| crystal | space group | theory | result |
|---|---|---|---|
| BiMnSe₂I | C2/m, no. 12 | DFT-HSE06 | computed Eg 2.09 eV |
| Fr₄SnPo₂Se | Cmc2₁, no. 36 | r2SCAN+rVV10 | crystal density 5.87 g/cm^3; energy above the convex hull of competing phases 46 meV per atom |